Simulation summary

With r²SCAN, we obtain for amorphous SiO2/largely crystalline HfO2 with an oxide layer whose cations are 75% Zr and 25% Nb (remark: a learned potential made the glass) a threshold shift of -0.087 V, an added thickness of 2.816 Å and an energy per cation from its crystalline oxide of 0.250 eV.
Experiment gives unstrained PbO2 (β, P42/mnm) an optical gap of 1.7 eV. With SOGGA, we obtain for β-PbO2 in P42/mnm (+1.5% uniaxial strain along [100]) (remark: doubtful: the cells may differ in a second way, such as a distortion that only some of them made, so their differences needn't come from the stated change) a calculated band gap of 0.18 eV.
Calculations on Ni3Pt4Sb in I4/mmm with r²SCAN yield an interband ε2 (3 eV) of 15 and an interband ε2 (5 eV) of 6.6.
With PET-MAD-S 1.6 (machine-learned potential), we obtain for W3N in P6322, #182 (at 6 gigapascals) a volume of 12.9 Å³/atom.